Calculated properties

According to DFT (r2SCAN), NSc3 [P63/mcm, no. 193] has a conventional cell volume (Z = 2) of 153.4 Å³ and a volume per atom of 19.17 Å³.
According to MACE-MPA-0 (machine-learned potential), Nb2P3Ta [P-3m1, no. 164] has a cell volume (Z = 1) of 90.51 Å³ and a volume per atom of 15.09 Å³.